HfTiS4 in C2/c; rVV10; volume of the conventional unit cell 508.2 Å³; number of formula units Z 4